First-principles data

Task: estimate the EAM (force field) result for WAl8 (space group I4/mmm) (+2% biaxial strain in the (001) plane) (remark: doubtful: it relaxed to a cell whose proportions differ from the given one's by over 8%).
Answer: energy relative to the unstrained structure 3.398 meV atom⁻¹ and average in-plane stress (tensile positive) 1.494 GPa

Q: What does r²SCAN give for Ac1 Bi1 Cd2 O6 (space group R3, #146) (-1.2% (0001) biaxial strain)?
A: The energy relative to the unstrained structure is 3.105 meV atom⁻¹ and the average in-plane stress (tensile positive) is -2.586 GPa.

Task: estimate the GGA-PBEsol result for cubic NiO (+1.6% (001) biaxial strain) (remark: not the ground state; doubtful).
Answer: energy relative to the unstrained structure 3.096 meV atom⁻¹ and average in-plane stress (tensile positive) 3.687 GPa

Task: estimate the DFT-LDA result for Cu1 Ni5 (space group P-6m2, #187) (-1.5% (0001) biaxial strain).
Answer: energy relative to the unstrained structure 6.517 meV atom⁻¹ and average in-plane stress (tensile positive) -7.740 GPa

Q: What does SevenNet-0 (machine-learned potential) give for Er1 Ga4 Ti2 (space group I4/mmm, #139) (+1.5% (001) biaxial strain)?
A: The energy relative to the unstrained structure is 2.426 meV atom⁻¹ and the average in-plane stress (tensile positive) is 1.398 GPa.

Q: What does rigid-ion Morse (force field) give for K2NiF4-type Sr₂TiO₄ (ε = +4.5% along [110], all other strain components zero)?
A: The energy relative to the unstrained structure is 17.19 meV atom⁻¹ and the uniaxial stress σ (positive in tension) is 8.302 GPa.

Q: What does GGA-PBEsol give for Co1 Mn2 Si3 (space group Cmmm, #65) (under uniaxial strain of +4.5% in the [100] direction) (remark: doubtful)?
A: The energy relative to the unstrained structure is 19.55 meV atom⁻¹.

Task: estimate the r2SCAN+rVV10 result for C₂₀H₁₆Br₂ (space group P-1, #2) (+1.6% biaxial strain in (001), no Poisson relaxation).
Answer: energy relative to the unstrained structure 0.336 meV atom⁻¹ and average in-plane stress (tensile positive) 0.330 GPa